With r2SCAN+D3(BJ), we obtain for Ge2HfO8Zr in I-4m2, no. 119 (+1.5% biaxial strain parallel to (100)) a mean clamped-ion dielectric constant of 4.114 and a long-wavelength refractive index n_∞ averaged over polarisation directions of 2.028.
Calculations on a (010)-oriented AlCoFe14 surface in Cmmm, no. 65 with r2SCAN meta-GGA yield a surface energy γ of 2.5 J/m2.
Calculations on C12H8N4O14Pr2 in C2/c, no. 15 with r2SCAN+rVV10 yield a formation energy per atom of -1.1 eV/atom.
Calculations on BaPr2S5Zn in I4/mcm, no. 140 with r2SCAN shifted to the HSE06 gap (remark: 4f levels left out) yield a calculated energy difference ΔE (absorption onset minus band gap) of 1.02 eV, a direct optical absorption onset E_onset at 10 μm⁻¹ of 3.45 eV, a linear absorption coefficient (direct transitions, 589 nm) of 0.00 per μm and a theoretical maximum power conversion efficiency of a 0.5 μm thick solar cell from direct absorption of 5.0 %.
Calculations on C24H26N8 in P-1, no. 2 with HSE06 hybrid DFT yield a calculated E_g^dir of 3.77 eV and a calculated SOC-corrected band gap of 3.73 eV.
With r2SCAN meta-GGA, we obtain for chalcopyrite copper indium diselenide in I-42d, no. 122 (+0.8% biaxial strain parallel to (110)) a softest optical mode frequency at q = 0 (negative if unstable) of 58.66 cm⁻¹.
Calculations on a (11-24)-oriented AlGaLa surface in P6/mmm, no. 191 with r2SCAN meta-GGA yield a work function φ of 3.5 eV.
With HSE06 hybrid DFT, we obtain for Ca6TiO8 in Fm-3m a calculated band gap of 5.2 eV.
Calculations on LaCoGe in P4/nmm (spins ferromagnetic) with r2SCAN meta-GGA (remark: doubtful: it relaxed to a cell whose proportions differ from the given one's by over 8%) yield an average DOS within approximately ±0.4 eV of the Fermi level of 0.642 states/eV per atom, a degree of spin polarisation around E_F of -17.22 % and a largest atomic spin magnetic moment of 1.459 μB.
With r2SCAN+U, we obtain for Fe10O11 in P-1, no. 2 a shear modulus μ of 65 GPa and a modulus of elasticity in tension of 172 GPa.
With r2SCAN+rVV10 and r2SCAN, we obtain for F8Ge2Sn in C2/m, no. 12 a valence-band Fröhlich constant of 8.27 and a mean LO phonon frequency ω_LO of 42 meV.
With r2SCAN+rVV10, we obtain for Br5ClRb2Th in I4mm, no. 107 a m_e* (DOS) of 8.4 m0, a conduction-band effective DOS at 300 K of 6.1e+20 cm^-3, an E_CB2 − E_CB1 of 0.19 eV, a hole effective mass of 1.8 m0, a m_dh* of 6.1 m0 and a 300 K effective density of valence-band states N_V of 3.8e+20 cm^-3.
Calculations on CuGeNd3S7 in P63, no. 173 with r2SCAN meta-GGA yield a phonon cutoff frequency of 437 cm⁻¹, a highest LO phonon frequency at Γ of 437 cm⁻¹, a mean phonon frequency of 200 cm⁻¹, a Debye temperature from the mean lattice vibrational frequency of 384 K, a largest phonon DOS gap of 52 cm⁻¹ and a ZPE of 37.2 meV per atom.
With r2SCAN+rVV10, we obtain for Cl12Fr4SbTl in P4/mmm, no. 123 a Cl 3p PDOS per atom integrated over occupied states of 5.5 and a chlorine 3p band centre (filled states only, valence band top at zero) of -1.72 eV.
With r2SCAN+rVV10, we obtain for CsNaSe in P4/nmm a conduction-band effective mass of 0.27 m0.
With r2SCAN meta-GGA, we obtain for Ni2ScSi2 in I4/mmm, no. 139 a theoretical density of 5.30 g/cm^3, an energy relative to competing phases of -36 meV per atom, a crystal binding energy relative to isolated atoms of 5.33 eV/atom and an electronic density of states at the Fermi level N(E_F) of 0.68 per eV per atom.